## InGaSb2 (space group Pmc21), (110) surface, 11.6 Å film
HISS results
surface electron affinity χ: 3.8 eV

## Y3MnAlS7 (space group P6_3), (12-30) facet, terminated by 2 S over S, from the bulk band edges
DFT-HSE06 results
surface electron affinity χ: 3.8 eV

## HfSnS4 (space group P21/m), sheet, 2 layers
HSE12 results
surface electron affinity χ: 4.9 eV

## BaZrSi2O7 (space group P2_1/c), (100) facet, terminated by O over O and Si, from the bulk band edges
DFT-HSE06 results
surface electron affinity χ: 1.4 eV

## Sr2Mn2SnO8 (space group C2/m), (110) facet, terminated by O over O and Sr, from the bulk band edges
r2SCAN+U results
surface electron affinity χ: 3.2 eV

## FrNa2AsS4 (space group I-42m), (100) facet, thickness t = 14.4 Å
HISS results
surface electron affinity χ: 3.0 eV

## Sr2BiI (space group R-3m), (11-20) facet, thickness t = 9.7 Å
HSEsol results
surface electron affinity χ: 2.7 eV

## MgZnSe2 (space group Pna2_1), (100) facet, thickness t = 10.6 Å
optB88-vdW results
surface electron affinity χ: 3.8 eV

## Ta2O5 (space group Pmma), (211) facet, terminated by a half-occupied layer of O over a half-occupied layer of O, a half-occupied layer of O and O, from the bulk band edges
DFT-HSE06 results
surface electron affinity χ: 6.0 eV
lab value: Ta2O5 (phase not stated): surface electron affinity 3.3 eV

## HgZnSeTe (space group Pmn21), (010) surface, 8.7 Å film
optPBE-vdW results
surface electron affinity χ: 4.3 eV

## spinel ZnMn2O4, (101) facet, terminated by a half-occupied layer of Mn over Zn, from the bulk band edges
r2SCAN+U results
surface electron affinity χ: 2.8 eV

## Ag2Al2TeSe3 (space group C2), (20-1) facet, terminated by Ag over Se, from the bulk band edges
DFT-HSE06 results
surface electron affinity χ: 3.8 eV

## M-type GdTaO4 (space group C2/c), (110) surface, ending in GdO over O, from the bulk band edges
DFT-HSE06 results
surface electron affinity χ: 0.5 eV

## InCr5Se8 (space group Cm), (40-1) facet, terminated by 2 Se over Cr and CrSe, from the bulk band edges
DFT-r2SCAN results
surface electron affinity χ: 5.0 eV

## Rb2ZrBr6 (space group Fm-3m), (111) facet, thickness t = 6.1 Å
DFT-r2SCAN results
surface electron affinity χ: 3.4 eV

## InGa3As4 (space group P-43m), (210) surface, ending in As over InGa, from the bulk band edges
r2SCAN+rVV10 results
surface electron affinity χ: 4.1 eV